At the r2SCANh level, MnP-type PtGe [Pnma] shows a unit cell volume (Z = 4) of 130.1 Å³.

According to PET-OMat-S (machine-learned potential), cubic Tl2MoCl6 [Fm-3m, cubic] has a unit cell volume of 1027 Å³ and a number of atoms in the cell of 36.